Calculated properties

According to DFT (PBEsol), orthorhombic In3Al3Rh2 (No. 26) has a unit cell volume (16 atoms) of 288.8 Å³.
At the r2SCAN+U level, monoclinic Ti3Fe7O15 (No. 9) shows a unit cell volume (Z = 4) of 1040 Å³.
According to r2SCAN+U, monoclinic Ce2RbBr6 (No. 15) has a unit cell volume of 1464 Å³, a number of formula units Z of 4 and a volume per atom of 40.66 Å³.
At the DFT (r2SCAN) level, tetragonal Rh5Ta4 (No. 139) shows a unit cell volume of 278.8 Å³ and a number of atoms in the cell of 18.
At the rVV10 level, monoclinic HfZrSe4 (No. 10) shows a unit cell volume of 155.4 Å³ and a number of formula units Z of 1.
According to MACE-MPA-0 (machine-learned potential), cubic In4Sb3Bi (No. 215) has a unit cell volume (8 atoms) of 295.1 Å³.
According to rev-vdW-DF2, triclinic Se8IBr (No. 1) has a unit cell volume of 300.9 Å³, a number of atoms in the cell of 10 and a volume per atom of 30.09 Å³.
At the r2SCAN+rVV10 level, monoclinic CoSBr (No. 12) shows a unit cell volume of 231.1 Å³ and a number of formula units Z of 4.